First-principles data

Fe2IrPt5 [#55] by r2SCAN meta-GGA => field gradient Vzz (Fe) -0.39 ×10²¹ V/m²
U4Os7Si6 [#229] by r2SCAN meta-GGA => volume 16.3 Å³/atom
CoCu [#187] by PBEsol+DMFT at 600 K with a fixed double counting => magnetic ions' share of the states at the poorer edge of the gap by DMFT, taken as 0 if there is no gap or a wide band sets it 0.00 %
LaGaO3/SrHf0.25Ge0.75O3 on a (001) LaAlO3 substrate by a dielectric-dependent hybrid+SOC => hole barrier from the first layer into the second 0.337 eV, computed first layer's gap 5.348 eV, computed second layer's gap 4.978 eV